{"formula": "Mg₃SiGe₂N₆", "sg": "P31m", "xc": "PBE", "cell volume V (Z = 1) [Å³]": 145.7, "volume per atom [Å³]": 12.14}
{"formula": "γ-MgH2", "sg": "Pbcn", "xc": "TM", "cell volume V [Å³]": 114.9, "number of atoms in the cell": 12}
{"formula": "Sc₃GeSe₂", "sg": "Immm", "xc": "r²SCAN+rVV10", "cell volume V [Å³]": 245.4, "number of formula units Z": 2}
{"formula": "AgAl", "sg": "P-3m1", "xc": "PBE", "cell volume V [Å³]": 68.69, "number of formula units Z": 2}
{"formula": "WRh2Ni", "sg": "I4/mmm", "xc": "PET-OMat-S (machine-learned potential)", "cell volume V [Å³]": 109.4, "number of atoms in the cell": 8}
{"formula": "Zr₁₂AlSi₅C₆", "sg": "P6̄2m", "xc": "r2SCAN", "cell volume V (24 atoms) [Å³]": 393.1}
{"formula": "ZrHf₂C₂", "sg": "Immm", "xc": "PBEsol", "cell volume V (10 atoms) [Å³]": 148.6}
{"formula": "Bi₄AsPSe₃S", "sg": "Cm", "xc": "PBEsol", "cell volume V [Å³]": 517.8, "number of atoms in the cell": 20, "volume per atom [Å³]": 25.89}